Calculated properties

CsBaSiO3(OH) [P2_1] was studied in r2SCAN, where its hull distance equals 50 meV atom⁻¹, its cohesive energy equals 5.17 eV/atom and its density ρ equals 4.20 g/cm³.